DFT results

| compound | symmetry | system | theory | remark | substitutional energy [eV] |
|---|---|---|---|---|---|
| CsRbAg2HfSe4 | P2 | Sc substituting for Hf, 1 in 4 | r2SCAN+D3(BJ)-ATM | - | 0.59 |
| Sc2RhPd | P4/mmm | substitutional Ni impurity at the Pd site (NiPd), 1-in-8 replacement | PBEsol | - | 0.87 |
| Li3ClI2 | Imm2 | substitutional Br impurity at the I site (BrI), 1-in-10 replacement | r2SCAN | - | -0.64 |
| hcp aluminum | - | Sn at a substitutional site (SnAl), 1-in-48 replacement | HSE06 | doubtful | 0.91 |
| Y2Pd4GaSn3 | C222 | substitutional Cu impurity at the Pd site (CuPd) (site 2 of 3), 1-in-12 replacement | HSE06 | - | 0.98 |
| Ti6ZnBi | P-6m2 | Pb substituting for Bi, 1 in 6 | N12 | doubtful: it includes the strain energy of another functional's geometry | 0.38 |
| In4Sn5 | I4/mmm | substitutional Ga impurity at the Sn site (GaSn) (next to 8 In and 4 Sn), 1-in-15 replacement | vdW-DF-cx | doubtful: it includes the strain energy of another functional's geometry | 0.16 |
| Sc5Ga2Te | Fmmm | Si substituting for Ga, 1 in 8 | HSE06 | - | -0.47 |
| Ca3AsClBr2 | P4/mmm | substitutional Sb impurity at the As site (SbAs), 1-in-4 replacement | SCAN+rVV10 | doubtful: it includes the strain energy of another functional's geometry | 0.95 |
| HfPt9Zn2 | P4/mmm | substitutional Au impurity at the Pt site (AuPt) (site 3 of 4), 1-in-18 replacement | r2SCAN+rVV10 | - | 0.32 |
| Ga3Al4P7 | Imm2 | substitutional Zn impurity at the Al site (ZnAl) (site 1 of 2), 1-in-8 replacement | r2SCAN+SOC | - | 1.69 |
| In4As3Sb | I-42m | P substituting for As (site 2 of 2), 1 in 12 | PBEsol | - | 0.07 |